{"compound": "In2O6SnZn", "space_group": "R3", "method": "r²SCAN shifted to the HSE06 gap", "optical absorption edge at 1 μm⁻¹ (direct transitions only) [eV]": 3.43, "computed absorption edge offset above Eg [eV]": 0.46, "optical absorption edge at 10 μm⁻¹ (direct transitions only) [eV]": 4.20, "α_dir(589 nm) [per μm]": 0.00, "ideal solar cell efficiency for a 0.5 μm thick absorber with direct absorption only [%]": 1.9}
{"compound": "K7LiNa2Te", "space_group": "P-6m2", "method": "r²SCAN", "ρ_calc [g/cm3]": 1.15, "decomposition energy (negative if stable) [meV/atom]": 88, "E_coh per atom [eV atom⁻¹]": 1.35, "total density of states (TDOS) at EF [per eV per atom]": 0.61}
{"compound": "Co5CrCu2", "space_group": "I4/mmm", "method": "AM05", "remark": "doubtful", "computed energy gap [eV]": 0.00}
{"compound": "CaCd3ClHHg3O7", "space_group": "C2/m", "method": "G0W0 with spin-orbit coupling", "computed energy gap [eV]": 2.63}
{"compound": "(121) orthorhombic perovskite AlErO3 surface", "method": "r²SCAN", "remark": "4f levels left out", "valence band maximum below the vacuum level [eV]": 6.69}
{"compound": "MgNbTeO6", "space_group": "P-31c", "method": "r²SCAN", "m(Nb) [μB]": 0.16, "m(Te) [μB]": 0.11, "m(O) [μB]": 0.07}
{"compound": "CuPtZn2", "space_group": "I4/mmm", "method": "r²SCAN", "remark": "metallic, and in good metals electrons carry most of the heat", "bulk modulus divided by modulus of rigidity": 3.53, "longitudinal sound velocity vL [km s⁻¹]": 4.33, "shear sound velocity [km s⁻¹]": 1.97, "average sound speed v_avg [km s⁻¹]": 2.22, "θ_Debye [K]": 278, "theoretical minimum κL [W m⁻¹ K⁻¹]": 0.82}
{"compound": "amorphous hafnium yttrium zirconium oxide (Y/(Hf+Y+Zr) = 0.31, Zr/(Hf+Y+Zr) = 0.19)", "method": "r²SCAN", "remark": "a learned potential made the glass", "static relative permittivity εr": 21.417}